1. CoIrW<sub>2</sub> [I4/mmm, No. 139]: HSE unit-cell volume 110.5 Å³, number of atoms in the cell 8
2. In<sub>2</sub>Zn<sub>2</sub>SrBa [P-3m1, No. 164]: r²SCAN+SOC unit-cell volume 174.3 Å³, number of formula units Z 1
3. Th2Al2B9 [I4/mmm]: r²SCAN unit-cell volume (52 atoms) 615.2 Å³, volume per atom 11.83 Å³
4. Sr3In3Ga2 [Cmcm]: r²SCAN unit-cell volume (32 atoms) 923.2 Å³
5. Pd<sub>9</sub>Fe [P-6m2, No. 187]: PET-OMat-S (machine-learned potential) unit-cell volume 150.8 Å³, number of formula units Z 1, volume per atom 15.08 Å³
6. Zr3Ru2Cu [P4/mmm]: r²SCAN unit-cell volume 103.9 Å³, number of atoms in the cell 6, volume per atom 17.31 Å³
7. SnPd<sub>3</sub>Ca [Cmcm, No. 63]: r²SCAN unit-cell volume (Z = 4) 389.4 Å³, volume per atom 19.47 Å³
8. MgTi4Ag2Zn [R-3m]: r²SCAN unit-cell volume (hexagonal axes) 415.0 Å³, number of atoms in the cell 24
9. FeAg<sub>4</sub>F<sub>8</sub> [C2/m, No. 12]: r²SCAN+U unit-cell volume 429.3 Å³, number of formula units Z 2, volume per atom 16.51 Å³
10. CaBa<sub>2</sub>S<sub>3</sub> [P-3m1, No. 164]: GGA-PBEsol unit-cell volume (Z = 1) 170.5 Å³
11. AgCaSe<sub>2</sub> [P4/mmm, No. 123]: r²SCAN unit-cell volume (4 atoms) 94.34 Å³, volume per atom 23.58 Å³
12. Mn2NbVO6 [R3]: r²SCAN unit-cell volume (hexagonal axes) 334.5 Å³, number of formula units Z 3